First-principles data

- Ti4CsGe4Te4 (Cmmm, No. 65): DFT-PBEsol resistivity at 300 K of a square wire 8 nm wide 28.6 μΩ cm
- Co2TmGe2 (I4/mmm, No. 139): DFT-PBEsol resistivity at 300 K of a square wire 8 nm wide 20.5 μΩ cm